| Formula | Symmetry | Functional | Remark | Energy relative to the I4/mmm order [meV/atom] |
|---|---|---|---|---|
| Ti<sub>6</sub>MoCu | Pmmm | EAM (force field) | doubtful: it relaxed to a cell whose proportions differ from the given one's by over 8% | -12.98 |